Calculated properties

Lu2Co12P7 (P-6) by r²SCAN => calculated density 8.71 g/cm3
amorphous Ge₀.₃₈As₀.₃₁Se₀.₃₁ by r2SCAN+rVV10 (remark: a learned potential made the glass) => mass density (ρ) 4.78 g/cm3
ScTe₂ (#164) by r2SCAN+D4 => calculated density 5.45 g/cm3, formation energy with respect to competing phases 163 meV atom⁻¹, density of states at the Fermi energy 0.60 per eV per atom
amorphous La57Hf22Zr16Si5 oxynitride with 16% N by r2SCAN+rVV10 (remark: a learned potential made the glass) => mass density (ρ) 6.575 g/cm3, elastic modulus (E) 98.489 GPa, mean cation coordination number 6.104, average nearest-neighbor bond length 2.327 Å, energy of formation -3.325 eV/atom
beta-sodium monouranate (#61) by r²SCAN => calculated density 5.75 g/cm3, cohesion energy 5.51 eV/atom; vs measured: Na2UO4 (phase not stated): density = 5.51 g/cm³
ThLa₂RbSb₂Te₂ (#166) by r2SCAN+rVV10 => calculated density 6.21 g/cm3, formation energy with respect to competing phases 15 meV atom⁻¹, cohesion energy 4.80 eV/atom, density of states at the Fermi energy 0.25 per eV per atom
amorphous silicon calcium zirconium oxynitride (Ca/(Si+Ca+Zr) = 0.23, Zr/(Si+Ca+Zr) = 0.13, N/(N+O) = 0.44) by r2SCAN+rVV10 (remark: a learned potential made the glass) => mass density (ρ) 3.27 g/cm3
Cr₅Si₃ (#193) by PBEsol => calculated density 6.13 g/cm3, formation energy with respect to competing phases 121 meV atom⁻¹, density of states at the Fermi energy 0.82 per eV per atom; vs measured: density = 5.71 g/cm³ (hexagonal, stabilized by C, N or O)
ordered Sn₂.₅Si₀.₅C (#160) by r²SCAN => calculated density 5.889 g/cm3, average nearest-neighbor distance 2.344 Å, unit cell dimension a 3.584 Å, lattice parameter c 49.11 Å, first-shell ⟨d⟩ at the Sn site 2.596 Å
PbCdNa₂ (#216) by r²SCAN => calculated density 6.10 g/cm3, formation energy with respect to competing phases 5 meV atom⁻¹, cohesion energy 1.75 eV/atom, density of states at the Fermi energy 0.10 per eV per atom
Re2Os4Ir (P63/mmc) by r²SCAN => calculated density 22.15 g/cm3, formation energy with respect to competing phases 47 meV atom⁻¹, cohesion energy 7.91 eV/atom, density of states at the Fermi energy 0.62 per eV per atom
Fe₄ZnCuO₈ (#160) by r2SCAN+U => calculated density 5.37 g/cm3